Simulation summary

formula & symmetry & method & mean Bader basin volume (Mg) [Å³] & mean Bader basin volume (Ag) [Å³] & mean Bader basin volume (Au) [Å³] \\
\hline
Mg$_{5}$AgAu$_{4}$ & P4/mmm & r2SCAN meta-GGA & 5.8 & 28.4 & 29.6 \\